- RbPuAu2Sb2 (P-3m1): r2SCAN+rVV10 g(EF) 0.080 per eV per atom
- La₄RuGa₃ (Pmm2): r²SCAN g(EF) 0.71 per eV per atom
- La₆Sn₂NF (Fm-3m): r2SCAN+rVV10 g(EF) 0.91 per eV per atom
- ordered Mg₀.₅Zn₀.₅ (Cmmm): r²SCAN g(EF) 0.31 per eV per atom
- ZrRuSi (P-62m): r²SCAN g(EF) 0.43 per eV per atom
- Sr₃Ag₂Au₃ (Cmcm): r²SCAN g(EF) 0.28 per eV per atom
- Y₈RuZn₂ (C2/m): r²SCAN g(EF) 0.53 per eV per atom
- ScAuGa (P-6m2): r²SCAN g(EF) 0.30 per eV per atom